{"compound": "LaMg2CrN4", "space_group": "Pmn21, #31", "method": "r2SCAN", "n(N 2p) per atom summed over filled states": 4.3, "occupied N 2p band centre relative to the VBM [eV]": -3.61}
{"compound": "Nb4B2SnSe", "space_group": "P-6m2, #187", "method": "MS-PBEl", "remark": "doubtful: it includes the strain energy of another functional's geometry", "formation energy [eV/atom]": -0.6}
{"compound": "YScGa", "space_group": "P-62m, #189", "method": "r2SCAN", "resistivity–mean free path product along the worst axis [×10⁻¹⁶ Ω m²]": 51.9, "transport spin polarisation [%]": 27}
{"compound": "amorphous Ge23Te40Se37", "method": "r2SCAN+rVV10", "remark": "a learned potential made the glass", "density [g/cm³]": 4.85}